Computed values

With DFT (r2SCAN), we obtain for MoTa7 (space group Cmmm) an intraband plasma frequency of 7.10 eV, a root mean square (RMS) electron velocity on the Fermi surface of 5.63 ×10⁵ m/s, a ρλ of 5.73 ×10⁻¹⁶ Ω m², a minimum plasma frequency of 6.34 eV, a maximum plasma frequency of 7.57 eV and a resistivity × MFP along the best axis of 4.81 ×10⁻¹⁶ Ω m².
Calculations on Ni3Pd4Cu (space group C2/m) with DFT (r2SCAN) yield an intraband plasma frequency of 5.41 eV, a root mean square (RMS) electron velocity on the Fermi surface of 4.19 ×10⁵ m/s, a ρλ of 10.4 ×10⁻¹⁶ Ω m², a minimum plasma frequency of 5.27 eV, a maximum plasma frequency of 5.60 eV and a resistivity × MFP along the best axis of 9.12 ×10⁻¹⁶ Ω m².
Calculations on PdIrVS4 (space group Imma) with DFT (r2SCAN) yield an intraband plasma frequency of 2.03 eV, a root mean square (RMS) electron velocity on the Fermi surface of 2.26 ×10⁵ m/s, a ρλ of 29.2 ×10⁻¹⁶ Ω m², a minimum plasma frequency of 1.54 eV, a maximum plasma frequency of 2.28 eV and a resistivity × MFP along the best axis of 23.5 ×10⁻¹⁶ Ω m².
With DFT (r2SCAN), we obtain for Y3Mg3IrCuAl (space group P-6) an intraband plasma frequency of 3.23 eV, a root mean square (RMS) electron velocity on the Fermi surface of 3.22 ×10⁵ m/s, a ρλ of 18.5 ×10⁻¹⁶ Ω m², a minimum plasma frequency of 2.55 eV, a maximum plasma frequency of 4.27 eV and a resistivity × MFP along the best axis of 10.9 ×10⁻¹⁶ Ω m².
With DFT (r2SCAN), we obtain for IrCd2Na3O6 (space group C2/m) an intraband plasma frequency of 0.48 eV, a root mean square (RMS) electron velocity on the Fermi surface of 1.59 ×10⁵ m/s, a ρλ of 372 ×10⁻¹⁶ Ω m², a minimum plasma frequency of 0.02 eV, a maximum plasma frequency of 0.75 eV and a resistivity × MFP along the best axis of 163 ×10⁻¹⁶ Ω m².
With DFT (r2SCAN), we obtain for NiCo4Hf (space group F-43m) an intraband plasma frequency of 3.74 eV, a root mean square (RMS) electron velocity on the Fermi surface of 2.37 ×10⁵ m/s, a ρλ of 12.3 ×10⁻¹⁶ Ω m² and a transport spin polarization P_t of 64 %.
Calculations on GaCu7 (space group Fm-3m) with DFT (r2SCAN) yield an intraband plasma frequency of 7.63 eV, a root mean square (RMS) electron velocity on the Fermi surface of 10.0 ×10⁵ m/s and a ρλ of 8.81 ×10⁻¹⁶ Ω m².
With r2SCAN+rVV10, we obtain for Ta4Cr2PdSe12 (space group C2/m) an intraband plasma frequency of 1.82 eV, a root mean square (RMS) electron velocity on the Fermi surface of 3.31 ×10⁵ m/s, a ρλ of 56.1 ×10⁻¹⁶ Ω m², a minimum plasma frequency of 0.66 eV, a maximum plasma frequency of 2.72 eV and a resistivity × MFP along the best axis of 27.0 ×10⁻¹⁶ Ω m².
With DFT (r2SCAN), we obtain for Nb3V8Al (space group P3m1) an intraband plasma frequency of 2.65 eV, a root mean square (RMS) electron velocity on the Fermi surface of 1.83 ×10⁵ m/s, a ρλ of 14.3 ×10⁻¹⁶ Ω m², a minimum plasma frequency of 1.51 eV, a maximum plasma frequency of 3.07 eV and a resistivity × MFP along the best axis of 11.0 ×10⁻¹⁶ Ω m².
Calculations on In2AuY (space group P4/mmm) with DFT (r2SCAN) yield an intraband plasma frequency of 6.18 eV, a root mean square (RMS) electron velocity on the Fermi surface of 8.78 ×10⁵ m/s, a ρλ of 11.8 ×10⁻¹⁶ Ω m², a minimum plasma frequency of 5.59 eV, a maximum plasma frequency of 6.46 eV and a resistivity × MFP along the best axis of 10.9 ×10⁻¹⁶ Ω m².
With DFT (r2SCAN), we obtain for ScZr2Co9 (space group R-3m) an intraband plasma frequency of 2.78 eV, a root mean square (RMS) electron velocity on the Fermi surface of 2.04 ×10⁵ m/s, a ρλ of 16.7 ×10⁻¹⁶ Ω m², a minimum plasma frequency of 2.66 eV, a maximum plasma frequency of 2.83 eV and a resistivity × MFP along the best axis of 16.0 ×10⁻¹⁶ Ω m².
Calculations on AuIr2Mg3La3 (space group P-62m) with DFT (r2SCAN) yield an intraband plasma frequency of 3.07 eV, a root mean square (RMS) electron velocity on the Fermi surface of 3.55 ×10⁵ m/s, a ρλ of 20.8 ×10⁻¹⁶ Ω m², a minimum plasma frequency of 2.59 eV, a maximum plasma frequency of 3.86 eV and a resistivity × MFP along the best axis of 13.3 ×10⁻¹⁶ Ω m².
Calculations on Pd3Cu2As (space group Cmmm) with DFT (r2SCAN) yield an intraband plasma frequency of 4.03 eV, a root mean square (RMS) electron velocity on the Fermi surface of 4.38 ×10⁵ m/s, a ρλ of 14.5 ×10⁻¹⁶ Ω m², a minimum plasma frequency of 3.57 eV, a maximum plasma frequency of 4.37 eV and a resistivity × MFP along the best axis of 12.1 ×10⁻¹⁶ Ω m².
Calculations on Au8Sn (space group Immm) with DFT (r2SCAN) yield an intraband plasma frequency of 6.89 eV, a root mean square (RMS) electron velocity on the Fermi surface of 10.4 ×10⁵ m/s, a ρλ of 11.1 ×10⁻¹⁶ Ω m², a minimum plasma frequency of 6.72 eV, a maximum plasma frequency of 7.21 eV and a resistivity × MFP along the best axis of 9.94 ×10⁻¹⁶ Ω m².
Calculations on LaPtAuGa2 (space group P4/nmm) with DFT (r2SCAN) yield an intraband plasma frequency of 4.40 eV, a root mean square (RMS) electron velocity on the Fermi surface of 5.54 ×10⁵ m/s, a ρλ of 14.7 ×10⁻¹⁶ Ω m², a minimum plasma frequency of 1.77 eV, a maximum plasma frequency of 5.24 eV and a resistivity × MFP along the best axis of 10.4 ×10⁻¹⁶ Ω m².
With DFT (r2SCAN), we obtain for Co2MnHf3 (space group P4/mmm) an intraband plasma frequency of 3.98 eV, a root mean square (RMS) electron velocity on the Fermi surface of 4.33 ×10⁵ m/s, a ρλ of 14.8 ×10⁻¹⁶ Ω m², a minimum plasma frequency of 3.86 eV, a maximum plasma frequency of 4.03 eV and a resistivity × MFP along the best axis of 14.7 ×10⁻¹⁶ Ω m².
Calculations on B2 AuMg (space group Pm-3m) with DFT (r2SCAN) yield an intraband plasma frequency of 9.07 eV, a root mean square (RMS) electron velocity on the Fermi surface of 14.5 ×10⁵ m/s and a ρλ of 8.73 ×10⁻¹⁶ Ω m².
Calculations on CuIrHf (space group Cmcm) with DFT (r2SCAN) yield an intraband plasma frequency of 4.17 eV, a root mean square (RMS) electron velocity on the Fermi surface of 4.27 ×10⁵ m/s, a ρλ of 13.8 ×10⁻¹⁶ Ω m², a minimum plasma frequency of 3.80 eV, a maximum plasma frequency of 4.56 eV and a resistivity × MFP along the best axis of 12.3 ×10⁻¹⁶ Ω m².
With DFT (r2SCAN), we obtain for Y3NS2 (space group P-3m1) an intraband plasma frequency of 4.88 eV, a root mean square (RMS) electron velocity on the Fermi surface of 6.92 ×10⁵ m/s, a ρλ of 16.0 ×10⁻¹⁶ Ω m², a minimum plasma frequency of 4.63 eV, a maximum plasma frequency of 5.35 eV and a resistivity × MFP along the best axis of 13.3 ×10⁻¹⁶ Ω m².
With DFT (r2SCAN), we obtain for Pd4MnMo (space group P4/mmm) an intraband plasma frequency of 4.37 eV, a root mean square (RMS) electron velocity on the Fermi surface of 5.17 ×10⁵ m/s, a ρλ of 14.8 ×10⁻¹⁶ Ω m², a minimum plasma frequency of 2.59 eV, a maximum plasma frequency of 5.03 eV and a resistivity × MFP along the best axis of 11.7 ×10⁻¹⁶ Ω m².
Calculations on HfSbSe4 (space group C2/m) with r2SCAN+rVV10 yield an intraband plasma frequency of 2.76 eV, a root mean square (RMS) electron velocity on the Fermi surface of 4.79 ×10⁵ m/s, a ρλ of 34.3 ×10⁻¹⁶ Ω m², a minimum plasma frequency of 1.29 eV, a maximum plasma frequency of 3.56 eV and a resistivity × MFP along the best axis of 23.1 ×10⁻¹⁶ Ω m².
Calculations on InIrBa2N (space group P4/mmm) with r2SCAN+rVV10 yield an intraband plasma frequency of 3.58 eV, a root mean square (RMS) electron velocity on the Fermi surface of 5.28 ×10⁵ m/s, a ρλ of 22.1 ×10⁻¹⁶ Ω m², a minimum plasma frequency of 3.29 eV, a maximum plasma frequency of 4.09 eV and a resistivity × MFP along the best axis of 17.0 ×10⁻¹⁶ Ω m².
Calculations on Au3Pd2Mn2 (space group C2/m) with DFT (r2SCAN) yield an intraband plasma frequency of 4.06 eV, a root mean square (RMS) electron velocity on the Fermi surface of 6.08 ×10⁵ m/s, a ρλ of 19.2 ×10⁻¹⁶ Ω m², a minimum plasma frequency of 3.60 eV, a maximum plasma frequency of 4.61 eV and a resistivity × MFP along the best axis of 15.9 ×10⁻¹⁶ Ω m².
With DFT (r2SCAN), we obtain for LaCuAg (space group C2/m) an intraband plasma frequency of 3.75 eV, a root mean square (RMS) electron velocity on the Fermi surface of 4.32 ×10⁵ m/s, a ρλ of 16.2 ×10⁻¹⁶ Ω m², a minimum plasma frequency of 2.92 eV, a maximum plasma frequency of 4.53 eV and a resistivity × MFP along the best axis of 11.5 ×10⁻¹⁶ Ω m².